Calculations on BiAs$_2$InSe$_2$Te$_4$ in Pm, No. 6 with B3LYP (remark: doubtful) yield a theoretical electronic band gap of 0.9 eV. Calculations on Y$_4$Rh$_3$Ga$_{16}$ in P4/mmm, No. 123 with DFT (r2SCAN) yield a D(E$_F$) of 0.16 per eV per atom. Calculations on the monazite-type bismuth orthophosphate (001) surface with DFT (r2SCAN) yield a specific surface energy of 0.5 J/m2. With r2SCAN+rVV10, we obtain for the rock-salt thulium monoantimonide (110) surface (terminated by TmSb over TmSb) a work function of 4.1 eV. Calculations on TlZnGaBr$_4$ in P2$_1$/m, No. 11 with r2SCAN+rVV10 yield a mean Bader charge on thallium atoms of 0.72 e, a mean Bader charge on zinc atoms of 1.00 e, a mean Bader charge on gallium atoms of 0.69 e and a mean Bader charge on bromine atoms of -0.60 e. With r2SCAN+rVV10 with HSE06 band edges, we obtain for F-43m ScPtSb(110) on C2/m HgCdO2(100) a valence-band offset (ScPtSb minus HgCdO$_2$) of 1.91 eV and a conduction-band offset (ScPtSb minus HgCdO$_2$) of 0.832 eV. With hybrid DFT (HSE06), we obtain for Ca incorporated on the Hf site in melt-quenched amorphous O-Hf-Si (16.7 at.% Hf and 16.7 at.% Si, balance O) (mean value for the sites sampled) (remark: this method missed its lab check; a learned potential made the glass; only 3 of 6 sites gave a value) a -2 → -1 charge transition level above the valence band top, atoms fixed in the relaxed structure of charge state -2 of 0.53 eV and an E$_C$ − E$_t$, vertical transition -2 → -1 of 5.41 eV. Calculations on In$_2$AlP$_2$As in I$\bar{4}$m2, No. 119 (ε$_{biax}$ = +1.6% in the (001) plane, all other strains zero) with rSCAN yield a theoretical minimum direct band gap of 1.152 eV. Calculations on C$_{18}$H$_{15}$N$_3$O$_4$ in P$\bar{1}$, No. 2 with hybrid DFT (HSE06) yield a theoretical electronic band gap of 3.4 eV. With SevenNet-l3i5+D3(BJ) (machine-learned potential), we obtain for HgIn$_4$As$_4$Te in R3m, No. 160 a volume of 30 Å³/atom. With HSE06+D3, we obtain for Li2TiI6 in R-3 a theoretical minimum direct band gap of 1.836 eV. Calculations on orthorhombic As$_2$SO$_6$ (001) grown on orthorhombic SiS$_2$ (100) with r2SCAN+rVV10 with HSE06 band edges yield a valence-band offset (As$_2$SO$_6$ minus SiS$_2$) of -0.906 eV and a conduction-band offset (As$_2$SO$_6$ minus SiS$_2$) of 0.937 eV. Calculations on FrRbSb$_3$ in Fmmm, No. 69 with r2SCAN shifted to the HSE06 gap + spin-orbit coupling yield a threshold energy for direct absorption of 10 per micrometer of 1.07 eV and a photovoltaic efficiency limit of a 0.5 μm film from direct optical transitions of 5.7 %. Calculations on Na$_3$Er(PO$_4$)$_2$ in C2/m, No. 12 with DFT (r2SCAN) yield a hole effective mass along b of 2.4 mₑ and a m$_h$* along c of 4.0 mₑ. With DFT (r2SCAN), we obtain for La$_3$AlO$_6$ in Cmc2$_1$, No. 36 (temp. 600 K) a grain-interior phonon thermal conductivity parallel to a at 100 nm grain size of 1.4 W/m·K, an intragranular κ$_{lat}$ along the b axis (grain size 100 nm) of 1.2 W/m·K and a single-grain lattice thermal conductivity κ$_l$ (c axis, 100 nm grain) of 1.9 W/m·K. Calculations on the eitelite Na$_2$Mg(CO$_3$)$_2$ (0001) surface with band alignment in G0W0 (on r2SCAN's bands) yield an E$_{vac}$ − E$_{VBM}$ (G0W0, lowest-energy surface) of 7.43 eV and an electron affinity χ of the lowest-energy surface from G_0W_0 of -1.41 eV. Calculations on 1L-PtTeS/1L-MoSeS with HSE06 with r2SCAN's spin-orbit shift yield a theoretical band gap of MoSeS of 1.94 eV and a theoretical band gap of PtTeS of 1.23 eV. With DFT (r2SCAN), we obtain for Sc$_2$CoAl$_4$Ge$_2$ in I4/mmm, No. 139 a (ρλ)_max (worst transport axis) of 75.1 ×10⁻¹⁶ Ω m². With r2SCAN+rVV10, we obtain for TaVSe$_3$ in C2/m, No. 12 an elastic tensor component C$_{44}$ of 59.9 GPa, an elastic tensor component C$_{55}$ of 5.8 GPa, an elastic tensor component C$_{66}$ of 13.7 GPa, an elastic tensor component C$_{15}$ of 2.2 GPa, an elastic tensor component C$_{25}$ of 2.2 GPa and an elastic tensor component C$_{35}$ of -2.2 GPa. With DFT (r2SCAN), we obtain for ordered Hf$_{0.125}$Zr$_{0.625}$Ti$_{0.25}$ in Immm, No. 71 a number of 5d electrons per hafnium atom in filled states of 2.9, a centroid of the occupied Hf 5d PDOS (E$_F$ = 0) of -1.52 eV, a number of 4d electrons per zirconium atom in filled states of 3.2, a centroid of the occupied Zr 4d PDOS (E$_F$ = 0) of -1.61 eV, a number of 3d electrons per titanium atom in filled states of 2.9 and a centroid of the occupied Ti 3d PDOS (E$_F$ = 0) of -1.21 eV. With r2SCAN+rVV10, we obtain for an amorphous solid of 7.7% H, 50.2% N, 42.1% Si by atoms, at 2.9 g/cm³ (remark: a learned potential made the glass) an amorphous limit of thermal conductivity (Cahill–Pohl) at 300 K of 1.6 W/m·K, a high-temperature limit of the Cahill-Pohl minimum thermal conductivity of 2.4 W/m·K, a longitudinal acoustic velocity of 9.90 km s⁻¹ and a shear wave velocity of 5.76 km s⁻¹. With r2SCAN+rVV10, we obtain for NaLiSbCl$_6$ in P$\bar{3}$1c, No. 163 a valence-band hole effective mass within the ab plane of 13 mₑ. Calculations on PtAsP in P2$_1$3, No. 198 with DFT (r2SCAN) yield a heat of formation of -0.7 eV per atom. Calculations on a film of monoclinic TaAs$_2$ (20$\bar{1}$) on rhombohedral BaTiF$_6$ (11$\bar{2}$0) with r2SCAN+rVV10 (remark: this method failed a lab check: work of separation) yield a work of separation of 0.309 J/m2. Calculations on hole-type charge carriers in Mg$_6$HfS$_8$ in Fm$\bar{3}$m, No. 225 with r2SCAN + spin-orbit coupling yield a (S²σ/τ)_max at T = 300 K of 14 ×10¹⁰ W/(m K² s), a (S²σ/τ)_max at T = 600 K of 39 ×10¹⁰ W/(m K² s) and a (S²σ/τ)_max at T = 900 K of 57 ×10¹⁰ W/(m K² s). With DFT (r2SCAN), we obtain for Ca2Ag3Ga4Al in P-4m2 a heat of formation of -0.3 eV per atom. Calculations on Ba$_2$SrThTe$_7$ in Imm2, No. 44 with r2SCAN+rVV10 yield a density of 6.01 g/cm3, an energy above the convex hull of competing phases of 52 meV per atom and an energy of cohesion of 4.27 eV per atom. Calculations on La2Sn2O7 in Fd-3m with a photodiode's simulation (drift-diffusion, with HSE06's gap and AMSET on r2SCAN's bands) yield a photodiode 3 dB bandwidth of 5.39 GHz, a product of 3 dB bandwidth and QE of 5.39 GHz, a saturation current density J$_{sat}$ of 544.6 A/cm² and a QE at 193 nm of 100 %. Calculations on BaEuPBr in R3m, No. 160 with r2SCAN+rVV10 yield a reflectivity at 450 nm of 24 %, a reflectivity at 550 nm of 21 %, a reflectivity at 633 nm of 22 % and a reflectivity at 650 nm of 22 %. With DFT (r2SCAN), we obtain for CaPt$_2$Zn$_3$ in P6/mmm, No. 191 a volume of 18 Å³/atom. With DFT (r2SCAN), we obtain for Na$_8$Ba$_2$Bi$_3$Sb in Pm, No. 6 a theoretical minimum direct band gap of 0.862 eV. Calculations on a Sn antisite on the S site in BaSnS$_3$ in Pnma, No. 62 (Wyckoff position 4c at (0.47, 0.25, 0.1)) with DD-RSH-CAM (remark: further charges may be stable) yield a (2+/4+) transition level above the valence band of 0.85 eV, a (2+/4+) transition level below the conduction band of 1.18 eV, a (0/2+) transition level above the valence band of 1.33 eV, a (0/2+) transition level below the conduction band of 0.70 eV, a (1−/0) acceptor level above the valence band of 1.83 eV and a (1−/0) acceptor level below the conduction band of 0.20 eV.